First-principles data

* monoclinic Zr3InC2Bi (P2/m): r²SCAN net moment 0.00 μB/atom
* monoclinic PbMn(PO4)2 (C2/m): r2SCAN+U net moment 0.00 μB/atom